Calculated properties

PBEsol run on Sb2SiO5 (Cmc21) finished: static dielectric constant κ = 41.8
r2SCAN run on BeSiP₂ (No. 33) finished: static dielectric constant κ = 9.8
r2SCAN run on BiGaTeO₆ (No. 149) finished: static dielectric constant κ = 24.2
r2SCAN run on Na5CuO2S (P4/mmm) finished: static dielectric constant κ = 8.0
r2SCAN run on brownmillerite-type Sr₂In₂O₅ finished: static dielectric constant κ = 12.9
r2SCAN run on YAlO₃ (No. 62) finished: static dielectric constant κ = 16.8 [measured: static permittivity 16 (orthorhombic, at 1 MHz)]
r2SCAN run on Ba₂AuInO₄ (No. 123) finished: static dielectric constant κ = 19.4
r2SCAN and r2SCAN+rVV10 run on Sr₅SnS₆ (No. 12) finished: static dielectric constant κ = 23.0